DFT results

Crystal	Space group	Method	Remark	ΔE<sub>mix</sub> vs. F-43m TaFeNiAl and F-43m TaFeNiGa [meV per atom]
Ta<sub>3</sub>Fe<sub>3</sub>Ni<sub>3</sub>Al<sub>2</sub>Ga	Imm2	DFT-HSE06	doubtful: it includes the strain energy of another functional's geometry	-0.373